{"formula": "(001)-oriented Zn8Ag2Ir surface", "sg": "Immm", "case": "17.0 Å thin film", "xc": "HSE06", "DOS within ~0.2 eV of EF [states/eV per atom]": 0.265}
{"formula": "gallia (Ga2O3)", "sg": "Pbcn", "case": "ε = +2% along [001], all other strain components zero", "xc": "r2SCAN", "lowest q = 0 optical phonon frequency ν_opt (minus sign if imaginary) [1/cm]": 134.1}
{"formula": "La8GaAl7O24", "sg": "Pm-3m", "xc": "r2SCAN", "E_above_hull [meV atom⁻¹]": 8, "cohesive energy [eV/atom]": 6.72, "ρ [g/cm^3]": 6.64}
{"formula": "C9H25NOPbSi2", "sg": "P-1", "xc": "r²SCAN+rVV10", "G [GPa]": 3.7, "Young's modulus (Y) [GPa]": 9.7, "Poisson's coefficient ν": 0.31, "ρ [g/cm^3]": 1.87, "bulk modulus B [GPa]": 8.4, "universal elastic anisotropy (AU)": 2.1}
{"formula": "ZnRb4H6", "sg": "Cm", "xc": "r2SCAN", "enthalpy of formation [eV/atom]": -0.25}
{"formula": "Ag3K7O8", "sg": "P1", "xc": "r2SCAN", "me* [m0]": 13.00}
{"formula": "Fe3PtAl4", "sg": "Pmmm", "xc": "r2SCAN", "resistivity × MFP, worst axis [×10⁻¹⁶ Ω m²]": 81.4}
{"formula": "CaZnOS", "sg": "P63mc", "case": "Ca vacancy", "xc": "HSE06", "remark": "further charges may be stable", "(4+/2-) charge transition level above the VBM [eV]": 1.19, "(4+/2-) charge transition level below the CBM [eV]": 2.85}
{"formula": "CoNi15Al4", "sg": "P4/mmm", "xc": "r2SCAN", "partial DOS of Co 3d states at EF per eV and Co atom": 1.04, "partial DOS of Ni 3d states at EF per eV and Ni atom": 0.57, "partial DOS of Al 3p states at EF per eV and Al atom": 0.14}
{"formula": "NbCaNO2", "sg": "P4mm", "xc": "HSE06+BSE", "binding energy of the first direct exciton [eV]": 0.552, "lowest dipole-allowed exciton energy [eV]": 2.791, "refractive index at 589 nm including excitonic effects": 2.272}
{"formula": "Zr2Ag3", "sg": "P4/nmm", "case": "-2% biaxial strain in the (100) plane", "xc": "PET-MAD-S 1.6 (machine-learned potential)", "lowest q = 0 optical phonon frequency ν_opt (minus sign if imaginary) [1/cm]": 48.71}
{"formula": "In3Ir2Sr3", "sg": "Cmcm", "xc": "r2SCAN", "enthalpy of formation [eV/atom]": -0.47}
{"formula": "SnBa2SbAs", "sg": "P21/m", "case": "CB electrons", "xc": "r²SCAN with spin–orbit coupling", "remark": "The undoped crystal's own electrons and holes change the coefficient by 10 μV/K or more up to 10¹⁸ per cm³ at 300 K, up to 10¹⁹ at 600 K and up to 10¹⁹ at 900 K, and the second set's often at heavier doping and lower temperature too. Those values hang on the gap, and on giving electrons and holes the same relaxation time. r2SCAN usually makes a gap too narrow. HSE06 gives these bands a gap of 0.28 eV", "maximum PF/τ at 300 K [×10¹⁰ W/(m K² s)]": 3.2, "maximum PF/τ at 600 K [×10¹⁰ W/(m K² s)]": 11, "maximum PF/τ at 900 K [×10¹⁰ W/(m K² s)]": 20}
{"formula": "La2TeS2", "sg": "P-3m1", "xc": "r²SCAN+rVV10 and r²SCAN", "band center of the strongest IR absorption [1/cm]": 229, "highest infrared intensity among the vibrational modes [km/mol]": 1422, "combined IR intensity of all vibrational modes [km/mol]": 2280, "highest LO frequency of the IR-active modes [1/cm]": 300}
{"formula": "PtMnTeO6", "sg": "P-31c", "xc": "r²SCAN+U", "tellurium 5p occupation number per atom": 1.2, "band center ε_5p − E_VBM of occupied Te states [eV]": -6.39, "oxygen 2p occupation number per atom": 5.0, "band center ε_2p − E_VBM of occupied O states [eV]": -3.73}
{"formula": "CrAlS3", "sg": "Pnma", "case": "600 K", "xc": "r2SCAN", "κL [W/m·K]": 10, "lattice thermal conductivity without isotope scattering [W/m·K]": 10, "κL at 100 nm grain size [W/m·K]": 6.5, "phonon thermal diffusivity [mm²/s]": 5.4, "CV per unit volume [MJ/(m³ K)]": 1.92, "mode-heat-capacity-weighted average anharmonic linewidth as a percentage of frequency": 1.2}